Computed values

r2SCAN+U+rVV10 predicts that molybdenum(II) chloride (MoCl₂) [C2/m] has a calculated energy gap of 3.56 eV.
r2SCAN+U+rVV10 predicts that K3Fe8F24 [Cmmm] has a formation enthalpy of -2.67 eV/atom.